Formula & Symmetry & Functional & ΔHf [eV atom⁻¹] \\
\hline
Na2ZnGeSe4 & I-4 & r²SCAN+rVV10 & -0.85 \\
OsNiLa2Si6 & #99 & r²SCAN+rVV10 & -0.68 \\
MnMgF4 & #109 & r²SCAN+U+rVV10 & -3.39 \\
Cu4CaSrSi4 & #123 & r2SCAN meta-GGA & -0.40 \\